crystal, symmetry, functional, result
Ti5Al, Cmmm, DFT (r2SCAN), volume of the conventional unit cell 202.2 Å³; number of atoms in the cell 12
YAuF6, P42_12, DFT (r2SCAN), volume of the conventional unit cell 226.4 Å³; number of formula units Z 2; volume per atom 14.15 Å³
TlNiPuF6, P-31c, r²SCAN+U, volume of the conventional unit cell (Z = 2) 336.1 Å³
Hf6GaSn, P-6m2, DFT-PBE, volume of the conventional unit cell 168.2 Å³; number of atoms in the cell 8
Ni7Sn, P-6m2, SevenNet-0 (machine-learned potential), volume of the conventional unit cell (8 atoms) 94.42 Å³
LiCa2AgCl6, R3, hybrid DFT (HSE06), volume of the conventional unit cell (hexagonal axes) 750.8 Å³; number of atoms in the cell 30; volume per atom 25.02 Å³
BiSbTe3, R3m, PBE+D3(BJ), volume of the conventional unit cell (hexagonal axes) 486.9 Å³; number of atoms in the cell 15
Ho3Pt2Al4, P-6, DFT (r2SCAN), volume of the conventional unit cell (Z = 1) 177.9 Å³
PrTe2Se, Cmcm, optB86b-vdW, volume of the conventional unit cell 469.0 Å³; number of atoms in the cell 16
Ir5Cu, P4/mmm, SevenNet-l3i5 (machine-learned potential), volume of the conventional unit cell 84.30 Å³; number of atoms in the cell 6
ordered Mg0.5Cd0.5S, P4/mmm, MACE-MPA-0 (machine-learned potential), volume of the conventional unit cell 78.10 Å³; number of atoms in the cell 4; volume per atom 19.52 Å³
DyCuSn, P6_3mc, DFT-PBEsol, volume of the conventional unit cell 126.2 Å³; number of atoms in the cell 6; volume per atom 21.03 Å³
LaFAt2, R3m, PET-MAD-S 1.6+D3(BJ) (machine-learned potential), volume of the conventional unit cell (hexagonal axes) 388.6 Å³; number of atoms in the cell 12
ordered Cs0.5Rb0.5SnBr3, R32, r²SCAN+D3(BJ)-ATM, "volume of the conventional unit cell (hexagonal axes, 30 atoms) 1139 Å³"
TlFeBr3, Pnma, r²SCAN+rVV10, volume of the conventional unit cell 543.6 Å³; number of atoms in the cell 20; volume per atom 27.18 Å³
Pd9Mg2Cd, P-3m1, SevenNet-0 (machine-learned potential), volume of the conventional unit cell (12 atoms) 192.2 Å³